r2SCAN gives Rh6MoNb (P4/mmm) an imaginary part of the dielectric constant due to interband transitions at 3 eV of 30 and an imaginary part of the dielectric constant due to interband transitions at 5 eV of 7.0.
r2SCAN gives La2Pd2GeP (P-6m2) an imaginary part of the dielectric constant due to interband transitions at 0.5 eV of 7.5, an imaginary part of the dielectric constant due to interband transitions at 0.75 eV of 24, an imaginary part of the dielectric constant due to interband transitions at 1 eV of 34, an imaginary part of the dielectric constant due to interband transitions at 1.25 eV of 23, an imaginary part of the dielectric constant due to interband transitions at 1.5 eV of 15 and an imaginary part of the dielectric constant due to interband transitions at 2 eV of 13.
r2SCAN gives Y2IrGa3 (P63/mmc) an imaginary part of the dielectric constant due to interband transitions at 3 eV of 16 and an imaginary part of the dielectric constant due to interband transitions at 5 eV of 9.4.
r2SCAN gives Pd5CaSrGe2 (P4/mmm) an imaginary part of the dielectric constant due to interband transitions at 0.5 eV of 56, an imaginary part of the dielectric constant due to interband transitions at 0.75 eV of 41, an imaginary part of the dielectric constant due to interband transitions at 1 eV of 28, an imaginary part of the dielectric constant due to interband transitions at 1.25 eV of 25, an imaginary part of the dielectric constant due to interband transitions at 1.5 eV of 16 and an imaginary part of the dielectric constant due to interband transitions at 2 eV of 15.